Calculated properties

crystal  space group  case  method  remark  result
LiAuGe$_{2}$Cl$_{6}$  P1, #1  -  r2SCAN  -  bulk modulus B$_{0}$ 8 GPa
Ge0.625Cu0.375Se  Pnma  random alloy  r2SCAN+rVV10  The cell didn't keep the structure that is given, since its atoms moved up to 1.9 Å from their sites, so its values are those of a distorted form  enthalpy of formation -0.1 eV atom⁻¹
LaMnSe$_{3}$  Pnma, #62  -  r2SCAN  -  magnetic moment at the La site 0.03 Bohr magnetons; magnetic moment at the Mn site 3.98 Bohr magnetons
Al$_{2}$GeSe  I-42d, #122  under biaxial strain of +2% in the (001) plane  r2SCAN  -  total energy per atom referenced to zero strain 5.683 meV/atom; mean in-plane normal stress in the tension-positive convention 1.874 GPa
Tl$_{2}$RhF$_{6}$  P-3m1, #164  -  HSE06  -  theoretical energy band gap 1.8 eV
ScFeC$_{2}$  P4/nmm, #129  -  r2SCAN  doubtful  enthalpy of formation -0.3 eV atom⁻¹
Pd$_{16}$B$_{3}$  C2/c, #15  -  r2SCAN  -  mean Pd Bader volume 15.5 Å³; mean B Bader volume 5.4 Å³
Fe$_{5}$B$_{2}$  C2/c, #15  -  SevenNet-l3i5 (machine-learned potential)  without LO-TO splitting  maximum zone-center phonon frequency (no LO-TO splitting) 639 cm^-1
Sc4Mo2Zn3C3  C2/c  -  r2SCAN  -  ⟨q$_{Bader}$⟩(Sc) 1.61 e; ⟨q$_{Bader}$⟩(Mo) 0.79 e; ⟨q$_{Bader}$⟩(Zn) -0.83 e; ⟨q$_{Bader}$⟩(C) -1.84 e
chalcopyrite CuGaS$_{2}$  -  Pt-on-Ga substitution (Pt$_{\mathrm{Ga}}$), site fraction 1/8  r2SCAN  -  ΔE$_{sub}$ 2.6 eV
NiGeF$_{6}$  R-3, #148  -  r2SCAN+U shifted to the HSE06 gap  -  long-wavelength index of refraction 1.49; electronic dielectric constant 2.22; real part of the complex refractive index at 589 nm 1.50; long-wavelength birefringence 0.002; birefringence at 589 nm 0.002; V$_{d}$ 82
Ba$_{3}$Nb$_{2}$MoO$_{9}$  P-3m1, #164  -  r2SCAN+U  -  mean Ba on-site force constant 98 N/m; mean Nb on-site force constant 392 N/m; mean Mo on-site force constant 356 N/m; mean O on-site force constant 162 N/m
HfTiAl  P6$_{3}$/mmc, #194  -  PBEsol  -  total magnetic moment per atom 0.0 Bohr magnetons per atom
Sr$_{3}$InCrO$_{6}$  R-3c, #167  -  r2SCAN+U  -  C11 205 GPa; C12 75.6 GPa; C13 59.0 GPa; C33 290 GPa; C44 61.8 GPa; C14 8.0 GPa
CaLaAuZn  F-43m  -  r2SCAN  -  bulk modulus B$_{0}$ 56 GPa
Gd$_{2}$V$_{2}$O$_{7}$  Fd-3m, #227  -  r2SCAN+U  -  enthalpy of formation -3.1 eV atom⁻¹